{"compound": "monolayer PtS2 stacked on monolayer Mo0.75W0.25Te2", "method": "HSE06 with r2SCAN's spin-orbit shift", "theoretical lower sheet's gap [eV]": 1.33, "theoretical upper sheet's gap [eV]": 2.62}
{"compound": "monolayer In2Se3-oct stacked on monolayer ZrSeS", "method": "HSE06 with r2SCAN's spin-orbit shift", "theoretical lower sheet's gap [eV]": 1.38, "theoretical upper sheet's gap [eV]": 1.50}